Simulation summary

- MnVTe₃ (#11): r2SCAN+rVV10 11 component of the elastic stiffness tensor in Voigt notation 81.3 GPa, 12 component of the elastic stiffness tensor in Voigt notation 29.2 GPa, 13 component of the elastic stiffness tensor in Voigt notation 31.4 GPa, 22 component of the elastic stiffness tensor in Voigt notation 85.3 GPa, 23 component of the elastic stiffness tensor in Voigt notation 31.8 GPa, 33 component of the elastic stiffness tensor in Voigt notation 72.9 GPa
- K₂MnF₅·H₂O (#11): r2SCAN+U 11 component of the elastic stiffness tensor in Voigt notation 36.9 GPa, 12 component of the elastic stiffness tensor in Voigt notation 18.7 GPa, 13 component of the elastic stiffness tensor in Voigt notation 10.7 GPa, 22 component of the elastic stiffness tensor in Voigt notation 80.5 GPa, 23 component of the elastic stiffness tensor in Voigt notation 22.6 GPa, 33 component of the elastic stiffness tensor in Voigt notation 17.5 GPa
- La₄Cu₆MgS₁₀ (#2): r2SCAN 44 component of the elastic stiffness tensor in Voigt notation 45.5 GPa, 55 component of the elastic stiffness tensor in Voigt notation 35.7 GPa, 66 component of the elastic stiffness tensor in Voigt notation 47.2 GPa, 14 component of the elastic stiffness tensor in Voigt notation 0.9 GPa, 15 component of the elastic stiffness tensor in Voigt notation 2.4 GPa, 16 component of the elastic stiffness tensor in Voigt notation -2.0 GPa
- YPSe (P21/m): r2SCAN 44 component of the elastic stiffness tensor in Voigt notation 47.0 GPa, 55 component of the elastic stiffness tensor in Voigt notation 44.8 GPa, 66 component of the elastic stiffness tensor in Voigt notation 86.9 GPa, 15 component of the elastic stiffness tensor in Voigt notation -6.0 GPa, 25 component of the elastic stiffness tensor in Voigt notation -2.3 GPa, 35 component of the elastic stiffness tensor in Voigt notation -4.8 GPa
- Y3CoB7 (Cmcm): r2SCAN 11 component of the elastic stiffness tensor in Voigt notation 297 GPa, 12 component of the elastic stiffness tensor in Voigt notation 71.2 GPa, 13 component of the elastic stiffness tensor in Voigt notation 72.7 GPa, 22 component of the elastic stiffness tensor in Voigt notation 326 GPa, 23 component of the elastic stiffness tensor in Voigt notation 72.1 GPa, 33 component of the elastic stiffness tensor in Voigt notation 379 GPa
- Ca₃Zr₂TaN₆ (#12): r2SCAN 46 component of the elastic stiffness tensor in Voigt notation 8.1 GPa
- Nb₂Ni₃Ge (#194): r2SCAN 11 component of the elastic stiffness tensor in Voigt notation 361 GPa, 12 component of the elastic stiffness tensor in Voigt notation 124 GPa, 13 component of the elastic stiffness tensor in Voigt notation 146 GPa, 33 component of the elastic stiffness tensor in Voigt notation 373 GPa, 44 component of the elastic stiffness tensor in Voigt notation 101 GPa
- CaLa3Ag4 (P4/mmm): r2SCAN 11 component of the elastic stiffness tensor in Voigt notation 79.3 GPa, 12 component of the elastic stiffness tensor in Voigt notation 34.4 GPa, 13 component of the elastic stiffness tensor in Voigt notation 40.7 GPa, 33 component of the elastic stiffness tensor in Voigt notation 73.5 GPa, 44 component of the elastic stiffness tensor in Voigt notation 21.8 GPa, 66 component of the elastic stiffness tensor in Voigt notation 13.7 GPa
- HfZr₄N₄ (#87): r2SCAN 11 component of the elastic stiffness tensor in Voigt notation 416 GPa, 12 component of the elastic stiffness tensor in Voigt notation 132 GPa, 13 component of the elastic stiffness tensor in Voigt notation 140 GPa, 33 component of the elastic stiffness tensor in Voigt notation 359 GPa, 44 component of the elastic stiffness tensor in Voigt notation 108 GPa, 66 component of the elastic stiffness tensor in Voigt notation 147 GPa
- Ge2SiSe4 (P21/c): r2SCAN+rVV10 44 component of the elastic stiffness tensor in Voigt notation 15.3 GPa, 55 component of the elastic stiffness tensor in Voigt notation 20.7 GPa, 66 component of the elastic stiffness tensor in Voigt notation 10.9 GPa, 15 component of the elastic stiffness tensor in Voigt notation 0.8 GPa, 25 component of the elastic stiffness tensor in Voigt notation -1.1 GPa, 35 component of the elastic stiffness tensor in Voigt notation 0.3 GPa
- triclinic bikitaite (LiAlSi₂O₆·H₂O): r2SCAN 11 component of the elastic stiffness tensor in Voigt notation 115 GPa, 12 component of the elastic stiffness tensor in Voigt notation 20.4 GPa, 13 component of the elastic stiffness tensor in Voigt notation 28.6 GPa, 22 component of the elastic stiffness tensor in Voigt notation 125 GPa, 23 component of the elastic stiffness tensor in Voigt notation 43.6 GPa, 33 component of the elastic stiffness tensor in Voigt notation 99.8 GPa
- CeAsO₃ (#11): r2SCAN+U 46 component of the elastic stiffness tensor in Voigt notation 3.4 GPa
- C₂₈H₂₂CuN₈O₆ (#2): r2SCAN+rVV10 11 component of the elastic stiffness tensor in Voigt notation 54.9 GPa, 12 component of the elastic stiffness tensor in Voigt notation 17.6 GPa, 13 component of the elastic stiffness tensor in Voigt notation 30.6 GPa, 22 component of the elastic stiffness tensor in Voigt notation 19.6 GPa, 23 component of the elastic stiffness tensor in Voigt notation 12.1 GPa, 33 component of the elastic stiffness tensor in Voigt notation 49.9 GPa
- ScTi₃N₄ (#65): r2SCAN 44 component of the elastic stiffness tensor in Voigt notation 180 GPa, 55 component of the elastic stiffness tensor in Voigt notation 216 GPa, 66 component of the elastic stiffness tensor in Voigt notation 181 GPa
- Zn₂InTaN₄ (#31): r2SCAN 44 component of the elastic stiffness tensor in Voigt notation 55.9 GPa, 55 component of the elastic stiffness tensor in Voigt notation 57.4 GPa, 66 component of the elastic stiffness tensor in Voigt notation 63.2 GPa
- Pt₄CuGa (#12): r2SCAN 46 component of the elastic stiffness tensor in Voigt notation 8.4 GPa
- C₈H₂₄MnN₂Se₁₀Sn₄ (#82): r2SCAN+rVV10 11 component of the elastic stiffness tensor in Voigt notation 24.2 GPa, 12 component of the elastic stiffness tensor in Voigt notation 7.1 GPa, 13 component of the elastic stiffness tensor in Voigt notation 12.3 GPa, 33 component of the elastic stiffness tensor in Voigt notation 18.7 GPa, 44 component of the elastic stiffness tensor in Voigt notation 10.7 GPa, 66 component of the elastic stiffness tensor in Voigt notation 7.4 GPa
- Sr3Co2O5Cl2 (Imm2): r2SCAN+U and HSE06 44 component of the elastic stiffness tensor in Voigt notation 38.4 GPa, 55 component of the elastic stiffness tensor in Voigt notation 77.1 GPa, 66 component of the elastic stiffness tensor in Voigt notation 43.0 GPa
- SrAgScTe₃ (#11): r2SCAN+rVV10 46 component of the elastic stiffness tensor in Voigt notation -0.9 GPa
- KNO₂ (#8): r2SCAN 11 component of the elastic stiffness tensor in Voigt notation 20.9 GPa, 12 component of the elastic stiffness tensor in Voigt notation 6.0 GPa, 13 component of the elastic stiffness tensor in Voigt notation 15.4 GPa, 22 component of the elastic stiffness tensor in Voigt notation 39.0 GPa, 23 component of the elastic stiffness tensor in Voigt notation 22.6 GPa, 33 component of the elastic stiffness tensor in Voigt notation 27.4 GPa
- FeRhAl₂ (#123): r2SCAN 11 component of the elastic stiffness tensor in Voigt notation 326 GPa, 12 component of the elastic stiffness tensor in Voigt notation 75.4 GPa, 13 component of the elastic stiffness tensor in Voigt notation 111 GPa, 33 component of the elastic stiffness tensor in Voigt notation 235 GPa, 44 component of the elastic stiffness tensor in Voigt notation 98.4 GPa, 66 component of the elastic stiffness tensor in Voigt notation 114 GPa
- LaCu₂Zn₂ (#139): r2SCAN (remark: elastically unstable) 11 component of the elastic stiffness tensor in Voigt notation 103 GPa, 12 component of the elastic stiffness tensor in Voigt notation 65.6 GPa, 13 component of the elastic stiffness tensor in Voigt notation 78.5 GPa, 33 component of the elastic stiffness tensor in Voigt notation 97.8 GPa, 44 component of the elastic stiffness tensor in Voigt notation 34.8 GPa, 66 component of the elastic stiffness tensor in Voigt notation -0.7 GPa
- CoSnSb (F-43m): r2SCAN 11 component of the elastic stiffness tensor in Voigt notation 177 GPa, 12 component of the elastic stiffness tensor in Voigt notation 68.6 GPa, 44 component of the elastic stiffness tensor in Voigt notation 16.2 GPa
- Sc₆Ga₂N (#225): r2SCAN 11 component of the elastic stiffness tensor in Voigt notation 126 GPa, 12 component of the elastic stiffness tensor in Voigt notation 65.1 GPa, 44 component of the elastic stiffness tensor in Voigt notation 63.8 GPa
- Ti₂V₂Co (#139): r2SCAN 11 component of the elastic stiffness tensor in Voigt notation 265 GPa, 12 component of the elastic stiffness tensor in Voigt notation 91.2 GPa, 13 component of the elastic stiffness tensor in Voigt notation 110 GPa, 33 component of the elastic stiffness tensor in Voigt notation 267 GPa, 44 component of the elastic stiffness tensor in Voigt notation 52.2 GPa, 66 component of the elastic stiffness tensor in Voigt notation 57.8 GPa
- FePt (#12): r2SCAN 44 component of the elastic stiffness tensor in Voigt notation 84.4 GPa, 55 component of the elastic stiffness tensor in Voigt notation 25.8 GPa, 66 component of the elastic stiffness tensor in Voigt notation 50.6 GPa, 15 component of the elastic stiffness tensor in Voigt notation -16.5 GPa, 25 component of the elastic stiffness tensor in Voigt notation -3.8 GPa, 35 component of the elastic stiffness tensor in Voigt notation -29.9 GPa
- BiGaIr₂S₆ (#11): r2SCAN 11 component of the elastic stiffness tensor in Voigt notation 85.6 GPa, 12 component of the elastic stiffness tensor in Voigt notation 37.1 GPa, 13 component of the elastic stiffness tensor in Voigt notation 27.1 GPa, 22 component of the elastic stiffness tensor in Voigt notation 193 GPa, 23 component of the elastic stiffness tensor in Voigt notation 45.1 GPa, 33 component of the elastic stiffness tensor in Voigt notation 115 GPa
- BaCaRhGa (#160): r2SCAN+rVV10 11 component of the elastic stiffness tensor in Voigt notation 57.2 GPa, 12 component of the elastic stiffness tensor in Voigt notation 40.5 GPa, 13 component of the elastic stiffness tensor in Voigt notation 13.6 GPa, 33 component of the elastic stiffness tensor in Voigt notation 28.0 GPa, 44 component of the elastic stiffness tensor in Voigt notation 4.4 GPa, 14 component of the elastic stiffness tensor in Voigt notation 2.2 GPa
- Hf₃PN₆ (#36): r2SCAN 44 component of the elastic stiffness tensor in Voigt notation 118 GPa, 55 component of the elastic stiffness tensor in Voigt notation 115 GPa, 66 component of the elastic stiffness tensor in Voigt notation 53.2 GPa
- PtB₂S₄O₁₆ (#2): r2SCAN+rVV10 45 component of the elastic stiffness tensor in Voigt notation -8.3 GPa, 46 component of the elastic stiffness tensor in Voigt notation 13.9 GPa, 56 component of the elastic stiffness tensor in Voigt notation -5.5 GPa
- CaLa₂NbO₆ (#148): r2SCAN 11 component of the elastic stiffness tensor in Voigt notation 241 GPa, 12 component of the elastic stiffness tensor in Voigt notation 105 GPa, 13 component of the elastic stiffness tensor in Voigt notation 56.6 GPa, 33 component of the elastic stiffness tensor in Voigt notation 170 GPa, 44 component of the elastic stiffness tensor in Voigt notation 49.9 GPa, 14 component of the elastic stiffness tensor in Voigt notation -6.3 GPa
- BaH4I2O10·2H2O (C2/c): r2SCAN 46 component of the elastic stiffness tensor in Voigt notation 1.4 GPa